DFT results

When TiMnPt2 in Pmmm is calculated with r2SCAN, the cell volume V (4 atoms) is 59.80 Å³.